Computed values

crystal & space group & method & result \\
\hline
Co4Mn2WSi & P4/mmm & DFT-r2SCAN & unit cell volume (8 atoms) 95.20 Å³ \\
GeSn5N8 & F-43m & PW91 & conventional cell volume 732.6 Å³; number of formula units Z 4 \\
In2Au4Mg & I4/mmm & PET-MAD-S 1.6 (machine-learned potential) & conventional cell volume 287.2 Å³; number of formula units Z 2; volume per atom 20.51 Å³ \\
Hf7ZrC8 & Fm-3m & DFT-r2SCAN & unit-cell volume 803.8 Å³; number of formula units Z 4 \\
CsCl-type FeCo & - & MACE-MPA-0 (machine-learned potential) & volume of the conventional unit cell 23.32 Å³; number of formula units Z 1 \\
Hf2SiO6 & P-1 & DFT-r2SCAN & unit cell volume 797.8 Å³; number of formula units Z 8 \\
Cu2Mg & Fd-3m & SevenNet-l3i5 (machine-learned potential) & unit-cell volume 346.9 Å³; number of formula units Z 8 \\
BiGaIn & I4mm & r2SCAN+rVV10 & volume of the unit cell (Z = 2) 152.0 Å³ \\
InI & Cmcm & DFT-r2SCAN & volume of the conventional unit cell 302.9 Å³; number of formula units Z 4 \\
HgKF3 & R3c & DFT-r2SCAN & volume of the conventional unit cell (hexagonal axes) 522.6 Å³; number of atoms in the cell 30 \\
Sn2Cu2Ni3Co & Pm & MACE-MPA-0 (machine-learned potential) & unit cell volume (8 atoms) 106.3 Å³ \\
CaSiO3 & Imma & DFT-r2SCAN & unit-cell volume 182.2 Å³; number of atoms in the cell 20; volume per atom 9.110 Å³ \\